When Ag2Te in I4/mmm is calculated with r2SCAN meta-GGA, the cell volume (6 atoms) is 149.6 Å³ and the volume per atom is 24.94 Å³.
We ran r2SCAN meta-GGA on Sc2TiS4 in #12 and found that its unit-cell volume (14 atoms) is 277.1 Å³ and its volume per atom is 19.79 Å³.
When ThOs2P2 in #15 is calculated with r2SCAN meta-GGA, the conventional cell volume (Z = 4) is 372.0 Å³.
We ran optB86b-vdW on TaP in P-62m and found that its unit cell volume (6 atoms) is 107.4 Å³.
When AlGaN2 in P3m1 is calculated with LAK, the unit cell volume (4 atoms) is 44.52 Å³.
When Rb2WI6 in #225 is calculated with DFT (PBEsol), the unit-cell volume (Z = 4) is 1414 Å³ and the volume per atom is 39.27 Å³.
We ran DFT-LDA on CdZn3S4 in #31 and found that its unit cell volume is 324.4 Å³, its number of formula units Z is 2 and its volume per atom is 20.28 Å³.
When W2Ru3Cu3 in #38 is calculated with r2SCAN meta-GGA, the unit cell volume is 213.8 Å³ and the number of atoms in the cell is 16.